r2SCAN+U run on MgCo2V2O8 (C2/m) finished: cell volume (Z = 2) = 286.0 Å³
DFT-r2SCAN run on Pb6O(BO3)3Br (Pbcm) finished: cell volume = 1383 Å³, number of formula units Z = 4
DFT (LDA) run on K2TaNbO6 (#225) finished: cell volume = 493.4 Å³, number of formula units Z = 4, volume per atom = 12.34 Å³
SCAN+rVV10 run on TaPtS3Se (#156) finished: unit cell volume = 118.6 Å³, number of atoms in the cell = 6
DFT-HSE06 run on alpha-PbO2-type SnO2 (Pbcn) finished: unit cell volume (12 atoms) = 141.5 Å³
DFT-r2SCAN run on Li8PbBi2ZnO12 (#3) finished: cell volume V = 244.6 Å³, number of atoms in the cell = 24, volume per atom = 10.19 Å³
DFT-r2SCAN run on L12 Pt3Ga finished: unit cell volume = 59.68 Å³, number of formula units Z = 1
DFT (LDA) run on Ti2As2TeSe (#44) finished: unit cell volume (12 atoms) = 218.6 Å³
MACE-MPA-0 (machine-learned potential) run on Zr3TaC2 (P-3m1) finished: cell volume (12 atoms) = 194.2 Å³, volume per atom = 16.18 Å³
DFT-PBE run on HfZrGe2O8 (#6) finished: unit cell volume = 143.6 Å³, number of formula units Z = 1, volume per atom = 11.96 Å³
DFT (LDA) run on MnRhCoAl (P42/mmc) finished: unit cell volume (Z = 2) = 95.49 Å³
DFT (LDA) run on SiGe (C2/c) finished: cell volume V = 334.5 Å³, number of formula units Z = 8
DFT-HSE06 run on La2AlSi (#26) finished: unit cell volume (8 atoms) = 220.1 Å³, volume per atom = 27.51 Å³
PET-MAD-S 1.6 (machine-learned potential) run on GaAl4P4As (#160) finished: volume of the unit cell (hexagonal axes) = 627.8 Å³, number of formula units Z = 3
DFT-HSE06 run on NiCo3Al2 (#123) (remark: doubtful) finished: conventional cell volume (Z = 1) = 72.20 Å³
GFN1-xTB (tight binding) run on AlB3N2P2 (P3m1) finished: unit cell volume = 83.89 Å³, number of formula units Z = 1